Q: What does DFT (r2SCAN) give for Nb3CrMn2C [No. 227] (remark: the magnetic order is undecided)?
A: The magnetization M is 0.00 Bohr magnetons per atom.

Task: estimate the DFT (r2SCAN) result for LiCa2CuN2 [P42/mnm].
Answer: mean atoms-in-molecules (AIM) basin volume for Li 3.6 Å3, mean atoms-in-molecules (AIM) basin volume for Ca 13.5 Å3, mean atoms-in-molecules (AIM) basin volume for Cu 21.0 Å3 and mean atoms-in-molecules (AIM) basin volume for N 19.8 Å3

Q: What does r2SCAN with spin–orbit coupling give for ordered Cd0.8Zn0.2O [No. 160] (remark: The undoped crystal's own electrons and holes change the coefficient by 10 μV/K or more up to 10¹⁹ per cm³ at 300 K, up to 10²⁰ at 600 K and up to 10²⁰ at 900 K, and the second set's often at heavier doping and lower temperature too. Those values, of which some even have their sign reversed, hang on the gap, and on giving electrons and holes the same relaxation time. r2SCAN usually makes a gap too narrow)?
A: The intrinsic σ/τ at 300 K is 0.19 ×10¹⁸ per Ω m s, the intrinsic σ/τ at 600 K is 1.2 ×10¹⁸ per Ω m s and the intrinsic σ/τ at 900 K is 2.7 ×10¹⁸ per Ω m s.

Q: What does SevenNet-0 (machine-learned potential) give for KLiNb2S6 [No. 146]?
A: The modulus of rigidity (Hill average) is 8.24 GPa, the Hill Young's modulus EH is 21.73 GPa, the C11 is 49.42 GPa, the C12 is 19.20 GPa, the C13 is 8.38 GPa and the C33 is 24.34 GPa.